Simulation summary

Task: estimate the MEAM (force field) result for CoPd (P-6m2, hexagonal).
Answer: volume of the unit cell (2 atoms) 26.32 Å³

Q: What does HSE06+D3 give for Ca2Al2Se5 (P-3m1, trigonal)?
A: The volume of the unit cell (9 atoms) is 234.0 Å³.

Q: What does HSE06+D3 give for Cd2GeS4 (I-42m)?
A: The volume of the unit cell is 337.4 Å³ and the number of atoms in the cell is 14.

Q: What does r²SCAN+U give for Mg2Fe3CrO8 (R-3m, rhombohedral)?
A: The volume of the unit cell (hexagonal axes) is 450.2 Å³ and the number of atoms in the cell is 42.

Task: estimate the HSE03 result for Pt8SnGe (C2/m, monoclinic).
Answer: volume of the unit cell 338.3 Å³ and number of formula units Z 2

Q: What does PET-OMAD-S (machine-learned potential) give for LiMg2Pd (Fm-3m, cubic)?
A: The volume of the unit cell (Z = 4) is 263.2 Å³.

Task: estimate the PET-OMAD-S (machine-learned potential) result for MgTaPt2 (Pmm2, orthorhombic).
Answer: volume of the unit cell 63.39 Å³ and number of atoms in the cell 4

Task: estimate the PBE result for Pt.
Answer: volume of the unit cell 62.34 Å³ and number of atoms in the cell 4

Q: What does PET-OMat-S (machine-learned potential) give for La2AsSe (C2/c, monoclinic)?
A: The volume of the unit cell is 930.6 Å³, the number of atoms in the cell is 32 and the volume per atom is 29.08 Å³.

Q: What does mBEEF give for HfTaGe (P4/nmm, tetragonal)?
A: The volume of the unit cell is 105.9 Å³ and the number of formula units Z is 2.

Q: What does SevenNet-l3i5 (machine-learned potential) give for In2GaAlO6 (R3, rhombohedral)?
A: The volume of the unit cell (hexagonal axes) is 330.9 Å³ and the number of formula units Z is 3.

Q: What does r2SCAN give for Cs6LiTl5Sn7 (Cm, monoclinic)?
A: The volume of the unit cell (Z = 2) is 1568 Å³ and the volume per atom is 41.27 Å³.

Task: estimate the PET-OMAD-S (machine-learned potential) result for Hf2TiNb3N6 (P3m1, trigonal).
Answer: volume of the unit cell 127.2 Å³ and number of atoms in the cell 12

Task: estimate the r²SCANh result for V3MoO6 (R3).
Answer: volume of the unit cell (hexagonal axes) 311.4 Å³ and number of formula units Z 3

Q: What does MACE-MPA-0 (machine-learned potential) give for Ta2Nb3Ge (R-3m, rhombohedral)?
A: The volume of the unit cell (hexagonal axes, Z = 3) is 324.8 Å³ and the volume per atom is 18.04 Å³.

Task: estimate the GFN1-xTB (tight binding) result for In2Ga2Al3P7 (R3m, rhombohedral).
Answer: volume of the unit cell (hexagonal axes, Z = 3) 966.6 Å³ and volume per atom 23.01 Å³

Task: estimate the optB88-vdW result for HfZrSnTe6 (P3m1).
Answer: volume of the unit cell (Z = 1) 296.5 Å³

Task: estimate the PBEsol result for H4SnNBr3 (R3).
Answer: volume of the unit cell (hexagonal axes) 563.4 Å³ and number of atoms in the cell 27

Task: estimate the PET-OMAD-S (machine-learned potential) result for KInBr2 (P-3m1, trigonal).
Answer: volume of the unit cell (Z = 1) 139.8 Å³

Task: estimate the LAK result for Li5Mg2P3 (P-3m1, trigonal).
Answer: volume of the unit cell 159.8 Å³, number of atoms in the cell 10 and volume per atom 15.98 Å³

Q: What does BEEF-vdW give for MoAgNi2 (I-4m2, tetragonal)?
A: The volume of the unit cell (Z = 2) is 110.4 Å³.

Q: What does r2SCAN give for chalcopyrite AgInTe2?
A: The volume of the unit cell (Z = 4) is 545.6 Å³.

Q: What does r2SCAN give for WSi (P-6m2, hexagonal)?
A: The volume of the unit cell is 29.66 Å³ and the number of atoms in the cell is 2.

Q: What does rev-vdW-DF2 give for TiAs2O6F2 (P-3m1, trigonal)?
A: The volume of the unit cell (Z = 1) is 155.7 Å³.

Task: estimate the r2SCAN result for Pb4SSe2Te (P4/mmm, tetragonal).
Answer: volume of the unit cell 241.9 Å³, number of formula units Z 1 and volume per atom 30.24 Å³

Task: estimate the r2SCAN result for SrY2MnN4 (Cmcm, orthorhombic).
Answer: volume of the unit cell (Z = 4) 473.0 Å³

Q: What does PBEsol give for cubic BaSnO3?
A: The volume of the unit cell is 70.11 Å³, the number of atoms in the cell is 5 and the volume per atom is 14.02 Å³.

Task: estimate the r2SCAN result for LuSc3Mo4C8 (P3m1).
Answer: volume of the unit cell 180.3 Å³ and number of atoms in the cell 16

Task: estimate the MS-PBEl result for Ta5W (P4/mmm, tetragonal).
Answer: volume of the unit cell (Z = 1) 104.1 Å³ and volume per atom 17.34 Å³

Task: estimate the r2SCAN result for Rb2RhBr2F4 (I4/mmm, tetragonal).
Answer: volume of the unit cell 403.2 Å³ and number of formula units Z 2

Q: What does r2SCAN give for Fe2As (P4/nmm, tetragonal)?
A: The volume of the unit cell is 84.00 Å³ and the number of formula units Z is 2.

Task: estimate the HSE06 result for Ni2AuCuSn4 (P-3m1, trigonal).
Answer: volume of the unit cell (Z = 1) 148.8 Å³